Sc4BBr3Cl2 (C2/m) | hybrid DFT (HSE06) | theoretical VBM–CBM gap 0.00 eV
As1 Ca2 Mg1 P1 (Cmc2₁), +2.4% (010) biaxial strain, out-of-plane dimension fixed | hybrid DFT (HSE06) | theoretical VBM–CBM gap 2.00 eV
Ba1 Na1 Nb1 Se4 (P2₁/m) | hybrid DFT (HSE06) | theoretical VBM–CBM gap 2.21 eV
BaAu2GeTe2Se2 (C2) | hybrid DFT (HSE06) | theoretical VBM–CBM gap 0.83 eV
2H-SrNiO₃, biaxial ε∥ = +0.8%, (11-20) plane | DD-RSH-CAM | theoretical VBM–CBM gap 4.19 eV
K2 Pd1 Se10 (Pbam) | HSE06+D3 | theoretical VBM–CBM gap 1.55 eV
Ir1 Ti4 Zr1 (C2/m) | hybrid DFT (HSE06) | theoretical VBM–CBM gap 0.00 eV
As1 Bi1 Hg4 K24 Te10 (R3m) | hybrid DFT (HSE06) | theoretical VBM–CBM gap 1.47 eV